DFT results

When BaO (Fm-3m) is measured, the linear thermal expansion coefficient is 17.8 10⁻⁶/K (B1, 293 to 1148 K), the Grüneisen parameter is 1.56, the heat capacity is 47.78 J/(mol K) and the standard entropy is 70.42 J/(mol K) (298 K). At the DFT-PBE level, rock salt barium monoxide (BaO) (Fm-3m) shows a mean linear thermal expansion coefficient at 300 K of 18.48 10⁻⁶/K, a mean Grüneisen parameter at 300 K of 2.132, a heat capacity at constant pressure at 300 K of 48.88 J/(mol K) and an entropy at 298.15 K of 74.94 J/(mol K). At the DFT-PBEsol level, GeC7 (P-43m) shows a mean linear thermal expansion coefficient at 300 K of 2.152 10⁻⁶/K, a mean Grüneisen parameter at 300 K of 0.903, a heat capacity at constant pressure at 300 K of 82.08 J/(mol K) and an entropy at 298.15 K of 44.952 J/(mol K). As measured, Nb (A2, Im-3m) at ambient pressure has a heat capacity of 5.95 cal/(mol K) (298 K). As measured, Nb (Im-3m) at ambient pressure has a linear thermal expansion coefficient of 7.2 10⁻⁶/K, a Grüneisen parameter of 1.58 and a standard entropy of 36.54 J/(mol K) (298 K). According to PET-OMAD-S (machine-learned potential), Nb (niobium metal) (at 4 GPa) has a mean linear thermal expansion coefficient at 300 K of 8.345 10⁻⁶/K, a mean Grüneisen parameter at 300 K of 1.734, a heat capacity at constant pressure at 300 K of 24.23 J/(mol K) and an entropy at 298.15 K of 36.28 J/(mol K). In experiments on KH (Fm-3m), the linear thermal expansion coefficient is 39 10⁻⁶/K (293 to 673 K) and the heat capacity is 37.91 J/(mol K). According to PET-OMAD-S (machine-learned potential), NaCl-type potassium hydride (KH) (remark: doubtful) has a mean linear thermal expansion coefficient at 300 K of 45.16 10⁻⁶/K, a mean Grüneisen parameter at 300 K of 1.381, a heat capacity at constant pressure at 300 K of 39.62 J/(mol K) and an entropy at 298.15 K of 52.62 J/(mol K). According to DFT-PBEsol, rock-salt YS (Fm-3m) has a mean linear thermal expansion coefficient at 300 K of 10.80 10⁻⁶/K, a mean Grüneisen parameter at 300 K of 1.790, a heat capacity at constant pressure at 300 K of 46.98 J/(mol K) and an entropy at 298.15 K of 59.72 J/(mol K). In the lab, KCl (Fm-3m) shows a linear thermal expansion coefficient of 36 10⁻⁶/K (293 to 333 K), a Grüneisen parameter of 1.53 (3-layer polytype, from measured expansion and compressibility, Cv taken as 3R), a heat capacity of 51 J/(mol K) (sylvite, 298 K) and a standard entropy of 82.59 J/(mol K) (298.15 K). At the DFT-PBE level, KCl (potassium chloride) shows a mean linear thermal expansion coefficient at 300 K of 39.38 10⁻⁶/K, a mean Grüneisen parameter at 300 K of 1.592, a heat capacity at constant pressure at 300 K of 51.42 J/(mol K) and an entropy at 298.15 K of 85.04 J/(mol K). In the lab, Sr (Fm-3m) shows a linear thermal expansion coefficient of 22.5 10⁻⁶/K (298 K), a Grüneisen parameter of 0.9, a heat capacity of 27.1 J/(mol K) and a standard entropy of 52.3 J/(mol K) (α, 298 K). At the DFT-PBEsol level, fcc strontium (Sr) shows a mean linear thermal expansion coefficient at 300 K of 21.89 10⁻⁶/K, a mean Grüneisen parameter at 300 K of 1.034, a heat capacity at constant pressure at 300 K of 25.18 J/(mol K) and an entropy at 298.15 K of 52.83 J/(mol K). Experiment gives AlP (F-43m) a linear thermal expansion coefficient of 4.5 10⁻⁶/K (zinc blende), a heat capacity of 42.04 J/(mol K) (298.15 K) and a standard entropy of 11.3 cal/(mol K) (298 K). According to DFT (LDA), zinc-blende AlP (F-43m) has a mean linear thermal expansion coefficient at 300 K of 2.875 10⁻⁶/K, a mean Grüneisen parameter at 300 K of 0.457, a heat capacity at constant pressure at 300 K of 41.10 J/(mol K) and an entropy at 298.15 K of 41.82 J/(mol K). According to PET-OMAD-S (machine-learned potential), BaCd (R-3m) has a mean linear thermal expansion coefficient at 300 K of 20.84 10⁻⁶/K, a mean Grüneisen parameter at 300 K of 1.266, a heat capacity at constant pressure at 300 K of 50.66 J/(mol K) and an entropy at 298.15 K of 112.84 J/(mol K). Experiment gives CaSe (Fm-3m) a heat capacity of 11.5 cal/(mol K) (298.15 K) and a standard entropy of 69 J/(mol K) (cubic). At the DFT (LDA) level, rock salt calcium selenide (CaSe) (Fm-3m) shows a mean linear thermal expansion coefficient at 300 K of 13.63 10⁻⁶/K, a mean Grüneisen parameter at 300 K of 1.454, a heat capacity at constant pressure at 300 K of 48.18 J/(mol K) and an entropy at 298.15 K of 67.62 J/(mol K). At the DFT-PBEsol level, BaMg2BiAs (C2/m) shows a mean linear thermal expansion coefficient at 300 K of 13.82 10⁻⁶/K, a mean Grüneisen parameter at 300 K of 1.279, a heat capacity at constant pressure at 300 K of 120.95 J/(mol K) and an entropy at 298.15 K of 195.10 J/(mol K). According to PET-OMAD-S (machine-learned potential), Cr3Mo (Fm-3m) has a mean linear thermal expansion coefficient at 300 K of 6.978 10⁻⁶/K, a mean Grüneisen parameter at 300 K of 1.728, a heat capacity at constant pressure at 300 K of 90.76 J/(mol K) and an entropy at 298.15 K of 98.12 J/(mol K).